First-principles data

Ag2ZnSnS3Te [Cm] was studied in PBEsol, where its conventional cell volume (Z = 2) equals 385.5 Å³.
Within rVV10, AgN2Te [P-1] is found to have a conventional cell volume (Z = 2) of 208.3 Å³.